Computed values

When negative charge carriers (e⁻) in CaBi2Te4 (R-3m, rhombohedral) is calculated with r²SCAN + SOC (remark: The undoped crystal's own electrons and holes change the coefficient by 10 μV/K or more up to 10¹⁸ per cm³ at 300 K, up to 10¹⁹ at 600 K and up to 10¹⁹ at 900 K, and the second set's often at heavier doping and lower temperature too. Those values hang on the gap, and on giving electrons and holes the same relaxation time. r2SCAN usually makes a gap too narrow. HSE06 gives these bands a gap of 0.16 eV), the peak thermoelectric power factor per relaxation time at 300 K is 3.5 ×10¹⁰ W/(m K² s), the peak thermoelectric power factor per relaxation time at 600 K is 9.3 ×10¹⁰ W/(m K² s) and the peak thermoelectric power factor per relaxation time at 900 K is 15 ×10¹⁰ W/(m K² s). We ran r²SCAN + SOC on C36H30I2P2Pd (P-1, triclinic) and found that its spin splitting of the valence band is 0.00 meV, its k-linear spin-splitting coefficient of the valence band is 0.00 eV Å, its conduction-band spin splitting Δ_c is 0.00 meV and its spin-splitting parameter α of the conduction band is 0.00 eV Å. When an Ag substitutional on Hg (AgHg) in MgHgSi2As4 (I-4, tetragonal) is calculated with the study of a defect (r²SCAN, along one configuration coordinate), the FWHM of the defect emission band at 300 K is 0.18 eV. When Ti2PTe2 (R-3m, rhombohedral) is calculated with r²SCAN+rVV10, the bulk modulus B_0 is 45 GPa. When a Fe substitutional on Ta (FeTa) in AlTaO4 (I4_1md, tetragonal) is calculated with r²SCAN with HSE06 band edges, the zero-phonon line energy E_ZPL for capture of an electron by the defect with charge -1 is 2.49 eV, the lattice relaxation energy for electron capture by the -1 charge state is 1.25 eV, the average phonon energy ⟨ħω⟩ for electron trapping at a defect of charge -1 is 80 meV, the Huang–Rhys factor (lower bound) for electron capture in the -1 charge state is 15.6, the classical activation energy for non-radiative electron capture by a centre of charge -1 is 0.31 eV and the peak photon energy emitted if electron capture by the -1 charge state is radiative is 1.24 eV. We ran MACE-MPA-0 (machine-learned potential) on a neutral C interstitial defect (C_i) in Mg3HfPd4 (I4/mmm, tetragonal) (32-atom supercell, referenced to the pure elements) and found that its energy of formation is 2.15 eV. When CsTlMoCl6 (P312, trigonal) is calculated with HSE06, the highest Mo on-site moment magnitude within atom-centered spheres is 1.41 μB. We ran r²SCAN+rVV10 with HSE06 band edges on a film of Fm-3m Cs2TeCl6(110) on P-4m2 InGaAs2(100) [zincblende (110)] and found that its valence band offset ΔE_v (positive if lower in InGaAs2) is -2.59 eV and its conduction band offset ΔE_c (positive if lower in InGaAs2) is 0.04 eV.